DFT results

Crystal; Space group; Method; ΔE vs. HCP [meV/atom]
Ru; Fmm2; GFN1-xTB (tight binding); 53.96